{"compound": "RbMgVO4", "space_group": "F-43m", "method": "r²SCAN", "highest nuclear quadrupole resonance frequency of oxygen [MHz]": 0.353}
{"compound": "NaBa2OsO6", "space_group": "Fm-3m", "method": "r²SCAN", "highest nuclear quadrupole resonance frequency of oxygen [MHz]": 0.418}